Computed values

According to DFT-r2SCAN, Al2Ba3N4 in Pnna has a total magnetic moment of 0.00 μB per formula unit.

According to DFT-PBEsol, Pd5CoSi3 in Amm2 has a magnetic moment of 0.00 μB/formula unit.

According to DFT-PBEsol, Fe5B2Sn in I4/mcm (remark: another spin order may be lower) has a net moment of 8.75 μB/formula unit.

According to DFT-r2SCAN, Ni4YB in P6/mmm has a total spin moment of 0.00 μB/formula unit.